Computed values

- ZnGdPtGe<sub>2</sub> (I-4m2, no. 119): HSE06 net spin moment 1.4 μ_B/atom